First-principles data

Q: What does r2SCAN with spin–orbit coupling give for TiCoPdGa (F-43m)?
A: The magnetic anisotropy ΔE is -0.011 meV per magnetic atom.